When Mn<sub>4</sub>HgGaC<sub>2</sub> [P-6m2] is calculated with BEEF-vdW, the unit cell volume is 97.95 Å³ and the number of formula units Z is 1.
We ran rev-vdW-DF2 on SbBN2 [P-6m2] and found that its volume of the conventional unit cell is 55.24 Å³, its number of atoms in the cell is 4 and its volume per atom is 13.81 Å³.